ordered Zr$_{0.5}$Ti$_{0.5}$Si (Pmc2$_{1}$, #26)
functional: GGA-PBEsol
volume of the conventional unit cell (16 atoms): 255.4 Å³

C9H16DyNaO9 (P-1)
functional: r2SCAN+rVV10
volume of the conventional unit cell: 666.0 Å³
number of atoms in the cell: 72
volume per atom: 9.250 Å³

thallium sulfide (Tl$_{4}$S$_{3}$) (Pnma, #62)
functional: r²SCAN
volume of the conventional unit cell (28 atoms): 829.1 Å³
volume per atom: 29.61 Å³

In3Ga2N5 (Cm)
functional: GGA-PBEsol
volume of the conventional unit cell (20 atoms): 274.4 Å³

ordered Nb$_{0.5}$Ta$_{0.5}$C (P4/mmm, #123)
functional: PET-OMat-S (machine-learned potential)
volume of the conventional unit cell (4 atoms): 45.31 Å³

copper aluminum chloride (CuAlCl$_{4}$) (P3$_{1}$21, #152)
functional: r2SCAN+rVV10
volume of the conventional unit cell (18 atoms): 436.3 Å³

silver chromium cobalt oxide (Ag$_{4}$Cr$_{3}$CoO$_{8}$) (C2/m, #12)
functional: PBE+U
volume of the conventional unit cell: 390.4 Å³
number of formula units Z: 2

potassium indium oxide (KInO$_{2}$) (Pna2$_{1}$, #33)
functional: r2SCAN+rVV10
volume of the conventional unit cell (Z = 4): 271.9 Å³

sulvanite Cu$_{3}$TaTe$_{4}$
functional: GGA-PBE
volume of the conventional unit cell (Z = 1): 217.0 Å³

Ba$_{2}$TeCl$_{3}$ (P$\bar{1}$, #2)
functional: r2SCAN+rVV10
volume of the conventional unit cell (12 atoms): 403.4 Å³

Sr-Ag-Sn compound Sr$_{2}$AgSn$_{3}$ (Fmmm, #69)
functional: r²SCAN
volume of the conventional unit cell (Z = 8): 1488 Å³

CuInP$_{2}$Se$_{6}$ (P$\bar{3}$1c, #163)
functional: SevenNet-0+D3(BJ) (machine-learned potential)
volume of the conventional unit cell (Z = 2): 449.0 Å³

Ni-Ag-Cu-Al compound NiAgCuAl$_{4}$ (Pm, #6)
functional: GGA-PBEsol
volume of the conventional unit cell: 198.5 Å³
number of formula units Z: 2
volume per atom: 14.18 Å³

PtTeCl2 (P-1)
functional: vdW-DF-cx
volume of the conventional unit cell: 187.9 Å³
number of atoms in the cell: 8

Sm-Sc-Pd-Ag compound Sm$_{3}$Sc$_{3}$Pd$_{2}$Ag (P$\bar{6}$2m, #189)
functional: r²SCAN
volume of the conventional unit cell (Z = 1): 219.0 Å³

LiGeBO$_{4}$ (I$\bar{4}$, #82)
functional: r²SCAN
volume of the conventional unit cell: 139.7 Å³
number of atoms in the cell: 14